r2SCAN+U, quasi-harmonic to first order run on SrMn2O3 [P-3m1] finished: directionally averaged coefficient of linear thermal expansion αL at room temperature from r2SCAN+U = 14.8 ppm/°C, mean αL (r²SCAN+U, 300–1000 K) = 16.0 ppm/°C, mode-averaged Gruneisen parameter ⟨γ⟩ at room temperature calculated with r²SCAN+U = 2.01, r2SCAN+U thermal pressure coefficient at room temperature = 5.67 MPa/K